First-principles data

## Al2TaB4 (R-3m, rhombohedral)
r²SCAN results
cell volume V (hexagonal axes): 209.2 Å³
number of atoms in the cell: 21

## TiTa2NbO8 (Pmmm)
PET-OMat-S (machine-learned potential) results
cell volume V: 142.2 Å³
number of formula units Z: 1

## ordered Si0.75Ge0.25O2 (Pmmm, orthorhombic)
r²SCAN results
cell volume V: 98.17 Å³
number of atoms in the cell: 12

## VBiO4 (P4/nbm, tetragonal)
GGA-PBEsol results
cell volume V (12 atoms): 149.6 Å³